crystal	symmetry	theory	result
MgCa2H6	No. 164	DFT (r2SCAN)	hole mass (in the ab plane) 0.94 m_e; hole mass (along c) 0.21 m_e
Cs2Co3N24	No. 14	DFT (r2SCAN)	hole mass (along b) 20 m_e
AgNi(SO4)F	P-1	r²SCAN+U	hole mass (at 4° from the normal to the ac plane) 20 m_e; hole mass (at 12° from [101]) 21 m_e
PaFr2F6	No. 164	DFT (r2SCAN)	hole mass (along c) 20 m_e
Tl2Ag2NpSe4	C2/m	r²SCAN+rVV10	hole mass (along b) 0.50 m_e; hole mass (at 16° from a) 2.5 m_e; hole mass (at 16° from the normal to the ab plane) 3.8 m_e
MgLa2N2I2	No. 139	r²SCAN+rVV10	hole mass (in the ab plane) 0.69 m_e
Ba5GeBi2	No. 62	r²SCAN+rVV10	hole mass (along b) 0.90 m_e; hole mass (along a) 1.0 m_e; hole mass (along c) 2.9 m_e
C3H4CdIN3S	No. 14	r²SCAN+rVV10	hole mass (at 10° from [10−1]) 2.0 m_e; hole mass (at 26° from [101]) 5.4 m_e; hole mass (along b) 5.9 m_e
In2Rb2Sb2O	No. 12	r²SCAN+rVV10	hole mass (along b) 0.21 m_e; hole mass (at 7° from c) 3.2 m_e; hole mass (at 7° from the normal to the bc plane) 8.5 m_e
Cr3GaMn2O8	No. 166	r²SCAN+U	hole mass (in the ab plane) 2.5 m_e; hole mass (along c) 0.88 m_e
PdSrLiF6	No. 5	DFT (r2SCAN)	hole mass (along b) 17 m_e; hole mass (along [10−1]) 20 m_e
C9H9ClN2O2	No. 2	r²SCAN+rVV10	hole mass (at 10° from c) 1.6 m_e; hole mass (at 5° from [1−10]) 7.5 m_e; hole mass (at 11° from [110]) 13 m_e